{"compound": "PbCdSSe", "space_group": "R3m", "method": "PET-MAD-S 1.6 (machine-learned potential)", "cell volume (hexagonal axes, Z = 3) [Å³]": 295.5}
{"compound": "Cu2Al2Se3S", "space_group": "C2", "method": "DFT-HSE06", "cell volume (16 atoms) [Å³]": 337.0}
{"compound": "beta-quartz germanium dioxide", "space_group": "P6_222", "method": "DFT-r2SCAN", "cell volume [Å³]": 147.0, "number of formula units Z": 3, "volume per atom [Å³]": 16.33}
{"compound": "Cs8N2BrCl", "space_group": "F-43m", "method": "MACE-MPA-0 (machine-learned potential)", "cell volume [Å³]": 3076, "number of formula units Z": 4}
{"compound": "Cs4Au2HCl", "space_group": "P2/m", "method": "PET-OMat-S (machine-learned potential)", "cell volume (Z = 1) [Å³]": 363.1, "volume per atom [Å³]": 45.38}
{"compound": "BaFe2HgAs2", "space_group": "P4mm", "method": "DFT-r2SCAN", "cell volume (18 atoms) [Å³]": 401.8}
{"compound": "pyrite iridium ditelluride", "method": "DFT-r2SCAN", "cell volume [Å³]": 274.9, "number of formula units Z": 4}
{"compound": "Li2EuNb2O7", "space_group": "Cmcm", "method": "PBE+U", "cell volume [Å³]": 586.6, "number of atoms in the cell": 48}
{"compound": "NiIrB", "space_group": "F-43m", "method": "DFT-r2SCAN", "cell volume (12 atoms) [Å³]": 130.0, "volume per atom [Å³]": 10.83}
{"compound": "LaLuSi2O7", "space_group": "C2", "method": "MACE-MPA-0 (machine-learned potential)", "cell volume (22 atoms) [Å³]": 300.1}
{"compound": "CaMgCl4", "space_group": "P2/m", "method": "PBE+D3(BJ)", "cell volume [Å³]": 149.1, "number of atoms in the cell": 6}
{"compound": "Fe2AlO4 spinel", "method": "DFT-r2SCAN", "cell volume [Å³]": 565.0, "number of atoms in the cell": 56, "volume per atom [Å³]": 10.09}
{"compound": "ScMnGe", "space_group": "I4/mmm", "method": "SevenNet-l3i5 (machine-learned potential)", "cell volume [Å³]": 205.0, "number of atoms in the cell": 12}
{"compound": "LiLuPdSi", "space_group": "F-43m", "method": "DFT-r2SCAN", "cell volume (16 atoms) [Å³]": 253.8, "volume per atom [Å³]": 15.86}
{"compound": "scheelite-type yttrium orthovanadate", "space_group": "I4_1/a", "method": "LDA+U", "cell volume (24 atoms) [Å³]": 272.6}
{"compound": "bismuth oxytelluride", "space_group": "I4/mmm", "method": "DFT-PBE", "cell volume (Z = 2) [Å³]": 207.6}
{"compound": "Zn3GaN4", "space_group": "P-43m", "method": "DFT-PBEsol", "cell volume (8 atoms) [Å³]": 92.02}
{"compound": "Y3Ga3Cr2O12", "space_group": "Ia-3d", "method": "r2SCAN+U", "cell volume (Z = 8) [Å³]": 1854}
{"compound": "ZrTiNi4", "space_group": "Cmmm", "method": "EAM (force field)", "remark": "doubtful: it relaxed to a cell whose proportions differ from the given one's by over 8%", "cell volume [Å³]": 160.1, "number of formula units Z": 2}
{"compound": "GeSi3O8", "space_group": "C2", "method": "DFT-PBE", "cell volume [Å³]": 368.8, "number of formula units Z": 2}
{"compound": "Y2ZrO5", "space_group": "P2_1/c", "method": "DFT-r2SCAN", "cell volume (32 atoms) [Å³]": 429.4, "volume per atom [Å³]": 13.42}
{"compound": "AgTaO3", "space_group": "R-3c", "method": "MACE-MPA-0 (machine-learned potential)", "cell volume (hexagonal axes, Z = 6) [Å³]": 375.2, "volume per atom [Å³]": 12.51}
{"compound": "Sr2NCl", "space_group": "R-3m", "method": "PET-OMAD-S (machine-learned potential)", "cell volume (hexagonal axes, 12 atoms) [Å³]": 268.1}
{"compound": "InAlN2", "space_group": "R3m", "method": "DFT-r2SCAN", "cell volume (hexagonal axes) [Å³]": 155.1, "number of formula units Z": 3}